Crystal; Symmetry; Theory; Remark; Result
Mg2GaSbN4; Pmc21; PBEsol; -; "unit cell volume (Z = 2) 207.5 Å³; volume per atom 12.97 Å³"
Au3CdSn; P3m1; PBEsol; -; "unit-cell volume 103.6 Å³; number of formula units Z 1"
rhombohedral SrCaCu; R3̄m, No. 166; r²SCAN; -; "unit-cell volume (hexagonal axes) 648.5 Å³; number of atoms in the cell 18; volume per atom 36.03 Å³"
MnZn4Cd2; I4/mmm; r²SCAN; not the ground state; conventional cell volume (Z = 2) 245.0 Å³
tetragonal BeCN₂; I4̄m2, No. 119; PET-OMat-S (machine-learned potential); -; unit cell volume (Z = 2) 76.87 Å³
triclinic Y₅ScAsS₅; P1, No. 1; HSE06; -; "volume of the unit cell 250.8 Å³; number of atoms in the cell 12"
cubic TiVMo₂; Fm3̄m, No. 225; r²SCAN; -; unit cell volume (Z = 4) 238.9 Å³
rhombohedral BaZnCuSi; R3m, No. 160; r²SCAN+SOC; -; conventional cell volume (hexagonal axes, Z = 3) 266.9 Å³
zircon-type ScVO₄; I4₁/amd, No. 141; PBEsol; -; "unit-cell volume 278.5 Å³; number of atoms in the cell 24"
double perovskite Ba2NiMoO6; Fm-3m; r²SCAN+rVV10; -; "unit cell volume (40 atoms) 515.6 Å³; volume per atom 12.89 Å³"
Sr2ZrTiO6; Amm2; rigid-ion Morse (force field); doubtful; "unit cell volume (20 atoms) 266.3 Å³; volume per atom 13.31 Å³"
monoclinic (NS₂)(AsF₆); C2/m, No. 12; r²SCAN+rVV10; -; "unit-cell volume 302.4 Å³; number of formula units Z 2"